Computed values

Nb4SiTe4 [No. 55] was studied in r2SCAN+rVV10, where its magnetic moment equals 0.00 μB per formula unit.
BiTa8Nb7O40 [Cm] was studied in r2SCANh, where its total magnetic moment per formula unit equals 0.00 μB.
CaNiF6 [No. 148] was studied in DFT-r2SCAN, where its net moment per formula unit equals 0.00 μB.
Within DFT-PBEsol, Co3Fe2Pt [P3m1] (remark: another spin order may be lower) is found to have a total spin moment per formula unit of 10.54 μB.
Within r2SCAN+rVV10, Ba2NI [No. 160] is found to have a magnetic moment of 0.00 μB/formula unit.
Within DFT-r2SCAN, Be3Ga2Si6O18 [No. 192] is found to have a magnetic moment per formula unit of 0.00 μB.
ReFeRhGe [No. 216] was studied in mBEEF (remark: another spin order may be lower), where its magnetic moment equals 3.60 μB per formula unit.
TiCrGe [No. 129] was studied in DFT-r2SCAN, where its total magnetic moment per formula unit equals 0.00 μ_B.